First-principles data

We ran r2SCAN on cubic RhPtZnGa [F-43m] and found that its electrons per atom (filled shells, Ga 4s) is 1.2, its band centre from the Fermi level (filled shells, Ga 4s) is -8.23 eV, its electrons per atom (filled shells, Ga 4p) is 2.5 and its band centre from the Fermi level (filled shells, Ga 4p) is -4.93 eV. When orthorhombic KPbVO4 [Pnma] is calculated with r2SCAN, the electrons per atom (filled shells, K 3p) is 6.0, the band centre from the valence band top (filled shells, K 3p) is -11.78 eV, the electrons per atom (filled shells, Pb 6s) is 1.8, the band centre from the valence band top (filled shells, Pb 6s) is -5.16 eV, the electrons per atom (filled shells, Pb 6p) is 0.9 and the band centre from the valence band top (filled shells, Pb 6p) is -2.97 eV. When hexagonal K4I2O9 [P63/mmc] is calculated with r2SCAN, the electrons per atom (filled shells, K 3p) is 6.0, the band centre from the valence band top (filled shells, K 3p) is -11.43 eV, the electrons per atom (filled shells, I 5p) is 1.5, the band centre from the valence band top (filled shells, I 5p) is -5.63 eV, the electrons per atom (filled shells, O 2p) is 5.0 and the band centre from the valence band top (filled shells, O 2p) is -2.00 eV. We ran r2SCAN on rhombohedral Sc4Rh2Ir [R-3m] and found that its electrons per atom (filled shells, Sc 3d) is 1.8, its band centre from the Fermi level (filled shells, Sc 3d) is -2.13 eV, its electrons per atom (filled shells, Rh 4d) is 8.5, its band centre from the Fermi level (filled shells, Rh 4d) is -2.63 eV, its electrons per atom (filled shells, Ir 5d) is 8.2 and its band centre from the Fermi level (filled shells, Ir 5d) is -2.82 eV. We ran r²SCAN+U on monoclinic Cu3Co9O16 [Cm] and found that its electrons per atom (filled shells, Cu 3d) is 9.1, its band centre from the valence band top (filled shells, Cu 3d) is -3.97 eV, its electrons per atom (filled shells, Co 3d) is 7.2, its band centre from the valence band top (filled shells, Co 3d) is -2.23 eV, its electrons per atom (filled shells, O 2p) is 5.0 and its band centre from the valence band top (filled shells, O 2p) is -3.72 eV. When tetragonal Ti2Ni2Pd2InAl [P-4m2] is calculated with r2SCAN, the electrons per atom (filled shells, In 5s) is 1.2, the band centre from the Fermi level (filled shells, In 5s) is -6.69 eV, the electrons per atom (filled shells, In 5p) is 2.7, the band centre from the Fermi level (filled shells, In 5p) is -3.27 eV, the electrons per atom (filled shells, Al 3p) is 2.6 and the band centre from the Fermi level (filled shells, Al 3p) is -3.47 eV. When tetragonal Zr4CoBi2 [I4/mcm] is calculated with r2SCAN, the electrons per atom (filled shells, Zr 4d) is 3.1, the band centre from the Fermi level (filled shells, Zr 4d) is -1.81 eV, the electrons per atom (filled shells, Co 3d) is 7.8, the band centre from the Fermi level (filled shells, Co 3d) is -2.10 eV, the electrons per atom (filled shells, Bi 6s) is 1.7 and the band centre from the Fermi level (filled shells, Bi 6s) is -11.19 eV. When La8As3NS3 [R-3m] is calculated with r²SCAN+rVV10, the electrons per atom (filled shells, As 4p) is 3.7, the band centre from the Fermi level (filled shells, As 4p) is -2.42 eV, the electrons per atom (filled shells, N 2p) is 4.0, the band centre from the Fermi level (filled shells, N 2p) is -3.05 eV, the electrons per atom (filled shells, S 3p) is 4.5 and the band centre from the Fermi level (filled shells, S 3p) is -4.42 eV. We ran r2SCAN on trigonal Ca3LaPt8 [P3m1] and found that its electrons per atom (filled shells, La 5d) is 2.3, its band centre from the Fermi level (filled shells, La 5d) is -3.35 eV, its electrons per atom (filled shells, La 4f) is 0.2, its band centre from the Fermi level (filled shells, La 4f) is -2.58 eV, its electrons per atom (filled shells, Pt 5d) is 9.1 and its band centre from the Fermi level (filled shells, Pt 5d) is -3.34 eV. We ran r²SCAN+U on monoclinic CsFeF3 [C2/c] and found that its electrons per atom (filled shells, Cs 5p) is 6.0, its band centre from the valence band top (filled shells, Cs 5p) is -7.48 eV, its electrons per atom (filled shells, Fe 3d) is 6.1, its band centre from the valence band top (filled shells, Fe 3d) is -3.38 eV, its electrons per atom (filled shells, F 2p) is 5.8 and its band centre from the valence band top (filled shells, F 2p) is -4.63 eV. We ran r²SCAN+rVV10 on La5Zn2N2 [Ima2] and found that its electrons per atom (filled shells, La 5d) is 2.0, its band centre from the Fermi level (filled shells, La 5d) is -1.70 eV, its electrons per atom (filled shells, La 4f) is 0.2, its band centre from the Fermi level (filled shells, La 4f) is -1.88 eV, its electrons per atom (filled shells, Zn 3d) is 9.9 and its band centre from the Fermi level (filled shells, Zn 3d) is -7.08 eV. We ran r2SCAN on orthorhombic La3SbN2 [Pmmn] and found that its electrons per atom (filled shells, La 5d) is 1.6, its band centre from the valence band top (filled shells, La 5d) is -2.42 eV, its electrons per atom (filled shells, La 4f) is 0.2, its band centre from the valence band top (filled shells, La 4f) is -1.83 eV, its electrons per atom (filled shells, Sb 5s) is 1.6 and its band centre from the valence band top (filled shells, Sb 5s) is -8.54 eV. When hexagonal Sc2Zn6Sn3 [P-62m] is calculated with r2SCAN, the electrons per atom (filled shells, Sc 3d) is 2.0, the band centre from the Fermi level (filled shells, Sc 3d) is -1.82 eV, the electrons per atom (filled shells, Zn 3d) is 10, the band centre from the Fermi level (filled shells, Zn 3d) is -8.09 eV, the electrons per atom (filled shells, Sn 5s) is 1.6 and the band centre from the Fermi level (filled shells, Sn 5s) is -8.19 eV. We ran r2SCAN on Au10Zn6Ga [P-31m] and found that its electrons per atom (filled shells, Au 5d) is 9.8, its band centre from the Fermi level (filled shells, Au 5d) is -4.85 eV, its electrons per atom (filled shells, Zn 3d) is 10, its band centre from the Fermi level (filled shells, Zn 3d) is -7.80 eV, its electrons per atom (filled shells, Ga 4s) is 1.5 and its band centre from the Fermi level (filled shells, Ga 4s) is -6.56 eV. When orthorhombic Au7GaGe2 [Cmmm] is calculated with r2SCAN, the electrons per atom (filled shells, Ge 4s) is 1.6, the band centre from the Fermi level (filled shells, Ge 4s) is -8.98 eV, the electrons per atom (filled shells, Ge 4p) is 2.9 and the band centre from the Fermi level (filled shells, Ge 4p) is -3.73 eV. When hexagonal Rb3GdSi2O7 [P63/mmc] is calculated with r2SCAN, the electrons per atom (filled shells, Si 3p) is 0.9, the band centre from the valence band top (filled shells, Si 3p) is -3.74 eV, the electrons per atom (filled shells, O 2p) is 5.2 and the band centre from the valence band top (filled shells, O 2p) is -2.01 eV. When monoclinic Sr3AgBi3 [C2/m] is calculated with r²SCAN+rVV10, the electrons per atom (filled shells, Ag 4d) is 9.9, the band centre from the Fermi level (filled shells, Ag 4d) is -4.89 eV, the electrons per atom (filled shells, Bi 6s) is 1.8, the band centre from the Fermi level (filled shells, Bi 6s) is -10.77 eV, the electrons per atom (filled shells, Bi 6p) is 4.4 and the band centre from the Fermi level (filled shells, Bi 6p) is -2.12 eV. We ran r2SCAN on rhombohedral Li4Y3PuSe8 [R-3m] and found that its electrons per atom (filled shells, Y 4d) is 1.8, its electrons per atom (filled shells, Pu 6d) is 2.1, its electrons per atom (filled shells, Pu 5f) is 5.3, its band centre from the valence band top (filled shells, Pu 5f) is -0.57 eV, its electrons per atom (filled shells, Se 4p) is 4.8 and its band centre from the valence band top (filled shells, Se 4p) is -2.54 eV. We ran r2SCAN on Fe2NbGe [Fm-3m] and found that its electrons per atom (filled shells, Fe 3d) is 6.9, its band centre from the Fermi level (filled shells, Fe 3d) is -2.25 eV, its electrons per atom (filled shells, Nb 4d) is 4.4, its band centre from the Fermi level (filled shells, Nb 4d) is -3.25 eV, its electrons per atom (filled shells, Ge 4s) is 1.3 and its band centre from the Fermi level (filled shells, Ge 4s) is -10.39 eV. We ran r²SCAN+rVV10 on C16H34N6O4S2 [P-1] and found that its electrons per atom (filled shells, C 2p) is 2.7, its band centre from the valence band top (filled shells, C 2p) is -5.63 eV, its electrons per atom (filled shells, H 1s) is 0.6, its band centre from the valence band top (filled shells, H 1s) is -5.83 eV, its electrons per atom (filled shells, O 2p) is 4.5 and its band centre from the valence band top (filled shells, O 2p) is -4.22 eV. When tetragonal Sr2PdGa3Al4 [P-4m2] is calculated with r2SCAN, the electrons per atom (filled shells, Al 3p) is 2.2 and the band centre from the Fermi level (filled shells, Al 3p) is -3.24 eV. We ran r2SCAN on orthorhombic BaAg2Al5 [Immm] and found that its electrons per atom (filled shells, Ba 5p) is 5.9, its band centre from the Fermi level (filled shells, Ba 5p) is -13.54 eV, its electrons per atom (filled shells, Ag 4d) is 9.7, its band centre from the Fermi level (filled shells, Ag 4d) is -6.14 eV, its electrons per atom (filled shells, Al 3p) is 2.4 and its band centre from the Fermi level (filled shells, Al 3p) is -3.34 eV. When triclinic RbPuGeSe4 [P-1] is calculated with r²SCAN+rVV10, the electrons per atom (filled shells, Rb 4p) is 6.0, the band centre from the valence band top (filled shells, Rb 4p) is -11.13 eV, the electrons per atom (filled shells, Pu 6d) is 1.9, the electrons per atom (filled shells, Pu 5f) is 5.3, the band centre from the valence band top (filled shells, Pu 5f) is -0.71 eV and the electrons per atom (filled shells, Ge 4s) is 1.2. We ran r²SCAN+rVV10 on monoclinic BiSn4Se7 [Cm] and found that its electrons per atom (filled shells, Bi 6s) is 1.9, its band centre from the Fermi level (filled shells, Bi 6s) is -10.95 eV, its electrons per atom (filled shells, Bi 6p) is 2.3, its electrons per atom (filled shells, Sn 5s) is 1.7, its band centre from the Fermi level (filled shells, Sn 5s) is -6.55 eV and its electrons per atom (filled shells, Sn 5p) is 1.9.